A (100) slab of orthorhombic CrB [Cmcm] (8.7-Å-thick slab) was studied in HISS, where its work function φ equals 4.08 eV. When CrB (Cmcm) is measured, the work function is 3.03 eV (298 K). A (21$\bar{3}$2) slab of hexagonal Nb$_5$Ge$_3$C [P6$_3$/mcm] was studied in r²SCAN, where its work function φ equals 4.16 eV. Within HISS, the (001) surface of Pd2Al [I4/mmm] (14.8 Å film) is found to have a work function φ of 4.76 eV. A (10$\bar{1}$1) slab of C40 NbSi$_2$ [P6$_2$22] (Si termination above NbSi) was studied in r²SCAN, where its work function φ equals 4.50 eV. When NbSi2 (P6222) is measured, the work function is 4.18 eV (298 K). Within r2SCAN+rVV10, the (0001) surface of In2BiAs2 [P-6m2] is found to have a work function φ of 4.23 eV. A (010) slab of monoclinic Y$_3$GeTe$_2$ [C2/m] (19.0-Å-thick slab) was studied in HSE06, where its work function φ equals 3.34 eV. Within r²SCAN, a (110) slab of tetragonal Mg$_3$Zn$_2$In [P4/mmm] (9.2-Å-thick slab) is found to have a work function φ of 3.79 eV. Within r²SCAN, the (001) surface of Sr3Al2Ge4 [C2/m] (ending in Ge over Al) is found to have a work function φ of 3.71 eV. Within r²SCAN, a film, in (11$\bar{2}$0) orientation, of BaLaPd$_2$Ga$_2$ (~9 Å thick, outermost Ga replaced by Al) is found to have a work function φ of 2.86 eV. Within r²SCAN, a (112) slab of tetragonal Pd$_5$SnAs [P4/mmm] (2 Pd termination above PdSnAs) is found to have a work function φ of 4.75 eV. A (11$\bar{2}$0) slab of hexagonal Sc$_5$Te$_3$ [P6$_3$/mcm] was studied in r2SCAN+rVV10, where its work function φ equals 3.76 eV. Within MVS, the (100) surface of BaRh2GaAs [I4mm] (4.2 Å film) is found to have a work function φ of 4.47 eV. A (110) slab of tetragonal WMo$_2$Tc$_3$Al [P4/mmm] was studied in r²SCAN, where its work function φ equals 4.75 eV. Within r²SCAN, the (103) surface of CoPd2Pt2 [I4/mmm] (ending in Pd over Pt) is found to have a work function φ of 5.05 eV. Within HISS, a (100) slab of tetragonal TaRuRhGa [I$\bar{4}$m2] (6.2-Å-thick slab) is found to have a work function φ of 4.68 eV. A (10$\bar{1}$1) slab of hexagonal LaC$_8$ [P6/mmm] (9.5-Å-thick slab) was studied in r²SCAN, where its work function φ equals 1.83 eV. A (310) slab of perovskite SrMoO$_3$ [Pm$\bar{3}$m] (SrMoO termination above 2 O) was studied in r²SCAN, where its work function φ equals 2.60 eV. Within PBEsol, the (11-20) surface of Sc2In2S [R-3m] (8.7 Å film) is found to have a work function φ of 3.18 eV. Within mBEEF, a (010) slab of orthorhombic MoPt$_2$SiGe$_2$ [Pmc2$_1$] (9.3-Å-thick slab) is found to have a work function φ of 4.42 eV. A (10$\bar{1}$3) slab of trigonal Cr$_5$Ga [P$\bar{3}$m1] was studied in r²SCAN, where its work function φ equals 3.95 eV. A (001) slab of alpha-TiAu (Au termination above Ti) was studied in r²SCAN, where its work function φ equals 4.80 eV. Within r²SCAN, a (111) slab of MnP-type ZrTe is found to have a work function φ of 3.07 eV. Within LDA, a (10$\bar{1}$1) slab of hexagonal Ti [P6/mmm] (15.9-Å-thick slab) is found to have a work function φ of 3.90 eV. Measurements on Ti (P63/mmc) find a work function of 4.3 eV. Within r²SCAN, the (011) surface of LiZn3Ga [Cmcm] is found to have a work function φ of 3.85 eV. Within PBEsol, a (201) slab of tetragonal Nb$_2$ReB$_2$ [P4/mbm] is found to have a work function φ of 4.65 eV. Selenium-site phosphorus (site 2 of 9) in a sheet of HfSn$_4$SSe$_9$ (1 out of 18) was studied in mBEEF (remark: doubtful), where its work function φ equals 6.22 eV. A (01$\bar{1}$2) slab of trigonal Li$_8$Sb [P$\bar{3}$m1] was studied in r²SCAN, where its work function φ equals 2.84 eV. A (101) slab of tetragonal ZrNbO$_4$ [I4$_1$md] (a half-occupied layer of Nb termination above O and NbO$_2$) was studied in r²SCAN, where its work function φ equals 3.60 eV. Within r²SCAN, a film, in (100) orientation, of Au$_6$AgIn$_2$ (~9 Å thick, outermost In replaced by Cd) is found to have a work function φ of 4.39 eV. Within r²SCAN, a (11$\bar{2}$0) slab of hexagonal AlB$_2$ [P6/mmm] (7.5-Å-thick slab) is found to have a work function φ of 4.96 eV. Within vdW-DF3-opt1, a (10$\bar{1}$0) slab of hexagonal Au$_2$Cu [P$\bar{6}$2m] (13.0-Å-thick slab) is found to have a work function φ of 5.21 eV. A (111) slab of cubic Cr$_3$Al [Pm$\bar{3}$n] (a half-occupied layer of Cr termination above Al) was studied in r²SCAN, where its work function φ equals 4.08 eV.